Computed values

compound	space group	method	result
monoclinic AuH₂LiS₂	Pm, No. 6	optB86b-vdW	unit cell volume 96.40 Å³; number of formula units Z 1
cubic Ge₇Si	P4̄3m, No. 215	rSCAN	volume of the conventional unit cell (8 atoms) 179.8 Å³